Computed values

crystal, symmetry, system, functional, remark, result
MnFe(PO4)2, Pmc21, -, r2SCAN+U shifted to the HSE06 gap, -, refractive index at long wavelengths 1.87; electronic permittivity 3.50; refractive index at 589 nm 1.94; birefringence at long wavelengths 0.080; birefringence at 589 nm 0.098; Abbe number 13
In7RhGeO8, "F-43m, cubic", holes, r2SCAN + SOC, "The undoped crystal's own electrons and holes change the coefficient by 10 μV/K or more up to 10¹⁹ per cm³ at 900 K, and the second set's often at heavier doping and lower temperature too. Those values hang on the gap, and on giving electrons and holes the same relaxation time. r2SCAN usually makes a gap too narrow. HSE06 gives these bands a gap of 1.66 eV; The holes are so heavy that they may hop rather than move in bands, which the calculation assumes", Seebeck coefficient at 600 K (doping 1e+18 per cm³) 876 μV/K; Seebeck coefficient at 600 K (doping 1e+19 per cm³) 678 μV/K; Seebeck coefficient at 600 K (doping 1e+20 per cm³) 480 μV/K; Seebeck coefficient at 600 K (doping 1e+21 per cm³) 278 μV/K